formula; space group; method; cell volume V (Z = 2) [Å³]
MgZn2O3; P6_3mc, #186; rigid-ion Morse (force field); 141.3